DFT results

Sc2Fe2I (P63/mmc); r2SCAN meta-GGA; conventional cell volume: 203.2 Å³; number of atoms in the cell: 10